LiNbO3-type TiZnO₃ (R3c, No. 161), gap: HSE06 / the Bethe-Salpeter equation (on r2SCAN's bands, from HSE06's gap) / photon energy of the first bright exciton (counted from HSE06's gap): 4.13 eV
Sr₂SiO₄ (P2₁/m, No. 11), ISPIN = 1 / r2SCAN meta-GGA / density: 4.28 g/cm³ / cohesive energy: 6.03 eV/atom; vs measured: Sr2SiO4 (phase not stated): density 4.5 g/cm³